Computed values

When ScCeS₃ (space group Pnma, No. 62) is calculated with DFT-r2SCAN, the elastic constant C11 is 154 GPa, the elastic constant C12 is 54.8 GPa, the elastic constant C13 is 62.8 GPa, the elastic constant C22 is 127 GPa, the elastic constant C23 is 46.0 GPa and the elastic constant C33 is 104 GPa.

We ran DFT-r2SCAN on Pt₂LaCa₂ (space group P2₁/m, No. 11) and found that its elastic constant C11 is 79.8 GPa, its elastic constant C12 is 46.2 GPa, its elastic constant C13 is 32.8 GPa, its elastic constant C22 is 76.2 GPa, its elastic constant C23 is 40.6 GPa and its elastic constant C33 is 86.7 GPa.

We ran r2SCAN+rVV10 on KI (space group Fm-3m) and found that its elastic constant C11 is 36.0 GPa, its elastic constant C12 is 3.0 GPa and its elastic constant C44 is 3.8 GPa. Experimentally, it has a C11 of 26.7 GPa (single crystal, 293 K, ultrasonic), a C12 of 4.3 GPa (rocksalt) and a C44 of 3.7 GPa (rocksalt).

When NbLi₈O₆ (space group P1̄, No. 2) is calculated with DFT-r2SCAN, the elastic constant C44 is 90.2 GPa, the elastic constant C55 is 65.5 GPa, the elastic constant C66 is 65.2 GPa, the elastic constant C14 is -5.5 GPa, the elastic constant C15 is 14.4 GPa and the elastic constant C16 is 0.0 GPa.